Calculated properties

Formula; Space group; System; Functional; Remark; Result
monoclinic RbAuBr4; P2_1/c; -; r2SCAN+rVV10; -; "pressure coefficient of the band gap dE_g/dP -73.3 meV/GPa; calculated slope of Eg versus the natural logarithm of volume 1.05 eV; calculated hydrostatic deformation potential of the lowest direct gap (dE/d ln V) 0.30 eV; bulk modulus −V(∂P/∂V) 14.3 GPa"
rhombohedral Ca3Ni7Al2; R-3m; -; r²SCAN; -; "width of the photon-energy range with hyperbolic dispersion 0.00 eV; average interband ε₂ between 800 and 2500 nm 50"
monoclinic Rb2TiCl2F4; C2/m; -; r²SCAN; -; electron m* at 3° relative to the a axis 14 mₑ
monoclinic Y2GeO5; P2_1/c; positive charge carriers (holes); r2SCAN + spin-orbit coupling; -; "300 K Seebeck coefficient when doped to 1e+18 carriers per cubic centimeter 719 uV/K; 300 K Seebeck coefficient when doped to 1e+19 carriers per cubic centimeter 520 uV/K; 300 K Seebeck coefficient when doped to 1e+20 carriers per cubic centimeter 322 uV/K; 300 K Seebeck coefficient when doped to 1e+21 carriers per cubic centimeter 122 uV/K"
BeZnSi2P4; I-4; -; r2SCAN + spin-orbit coupling; -; "a-axis electrical conductivity per relaxation time σ/τ of the undoped material at 900 K 0.0011 ×10¹⁸ per Ω m s; conductivity-to-relaxation-time ratio (undoped, c direction, 900 K) 0.0012 ×10¹⁸ per Ω m s"
Mn4CrTe8; C2/m; -; r2SCAN+rVV10; -; "average Mn Bader charge 0.92 e; average Cr Bader charge 0.94 e; average Te Bader charge -0.58 e"
tetragonal Ba4SnSb4; P4_2/nmc; T = 300 K; r2SCAN+rVV10; -; "median free path of the heat carriers 25 nm; median vg (heat carriers) 1.5 km/s; median relaxation time τ of the heat carriers 15 ps"
monoclinic Cs2CeY2S6; C2/m; -; r2SCAN+rVV10; -; "average Cs Bader charge 0.82 e; average Ce Bader charge 1.98 e; average Y Bader charge 2.03 e; average S Bader charge -1.28 e"
2H-AuAlO2; P63/mmc; (10-10) surface; r²SCAN; -; surface energy σ 1.06 J m⁻²
tetragonal TiPdPtZn; I-4m2; -; r²SCAN; -; "interband part of Im ε(ω) at a photon energy of 0.5 eV 63; interband part of Im ε(ω) at a photon energy of 0.75 eV 42; interband part of Im ε(ω) at a photon energy of 1 eV 34; interband part of Im ε(ω) at a photon energy of 1.25 eV 32; interband part of Im ε(ω) at a photon energy of 1.5 eV 27; interband part of Im ε(ω) at a photon energy of 2 eV 26"
In4GaAs5; I-4; -; HSEsol; -; magnetization M 0.00 μB/atom
tetragonal Mg2Cd3ZnTe6; P-4m2; -; GGA-PBEsol; -; wavenumber of the lowest-lying optical phonon at the Brillouin zone centre (negative if imaginary) 25.64 1/cm
orthorhombic CaAuGa; Pnma; -; r²SCAN; -; "C11 104 GPa; C12 36.4 GPa; C13 47.7 GPa; C22 140 GPa; C23 66.2 GPa; C33 112 GPa"
orthorhombic NiSi(111) with a cubic TaN(100) overlayer; -; -; r2SCAN+rVV10; -; "ideal work of separation (W_sep) 2.83 J m⁻²; shortest interfacial contact distance 1.94 angstrom"
rhombohedral FrTlBr2; R-3m; -; r2SCAN+rVV10 shifted to the HSE06 gap; -; "zero-frequency electronic refractive index 1.88; high-frequency dielectric constant 3.53; index of refraction at 589 nm 1.93; Δn (long-wavelength limit) 0.023; birefringence value (Δn) at λ = 589 nm 0.026; Abbe no. 22"
orthorhombic VFe; Imma; -; r²SCAN; doubtful; "ρ_calc 7.153 g/cc; average nearest-neighbor distance 2.516 angstrom; lattice constant a 2.930 angstrom; unit-cell edge length b 4.090 angstrom; c-axis length 8.274 angstrom; mean Fe-site bond distance (CN = 8) 2.521 angstrom"
monoclinic Mg5Zn; Cm; -; r²SCAN; -; "Drude plasma energy ħΩ_p 6.78 eV; vF,rms 10.5 ×10⁵ m/s; figure of merit ρ0λ 11.8 ×10⁻¹⁶ Ω m²; ħω_p,min 6.54 eV; max. plasma freq. 7.14 eV; resistivity scaling figure of merit ρλ for the best axis 11.0 ×10⁻¹⁶ Ω m²"
VGe2 contact on ZnO(0001); -; -; r²SCAN; -; interface energy 0.95 J m⁻²
LaPd5Al2; I4/mmm; -; r²SCAN; -; atomic volume 16.5 Å3/atom
tetragonal Mg2Rh4ZnSi; P4/mmm; -; GGA-PBEsol; -; "wavenumber of the lowest-lying optical phonon at the Brillouin zone centre (negative if imaginary) 121.1 1/cm; e-ph resistivity at 300 K (I ∥ ab) 4.763 uOhm cm; c-axis electron-phonon resistivity at 300 K 4.761 uOhm cm; EPC constant λ 0.131; electronic MFP λe (T = 300 K) 25.32 nm"
orthorhombic BaRhAl2; Cmcm; -; r²SCAN; -; "average Ba Bader charge 1.15 e; average Rh Bader charge -3.37 e; average Al Bader charge 1.11 e"
tetragonal Cu2HgSiSe4; I-42m; -; GGA-PBEsol; -; ΔHf -0.28 eV atom⁻¹
tetragonal Y2PdZn3Al4; P-4m2; -; r²SCAN; -; "modulus of rigidity 43.6 GPa; modulus of elasticity in tension 113 GPa; lateral contraction ratio ν 0.30; ρ_calc 5.35 g/cc; bulk modulus −V(∂P/∂V) 91.4 GPa; elastic anisotropy (universal index) 0.39"
orthorhombic ordered BaSe0.8S0.2; Immm; -; r2SCAN+rVV10; -; "Pugh's ratio B/G 1.73; longitudinal sound velocity 3.90 km/s; sound velocity vT (shear mode) 2.23 km/s; average elastic wave velocity vm 2.48 km/s; θD 225 K; κ_min 0.43 W m⁻¹ K⁻¹"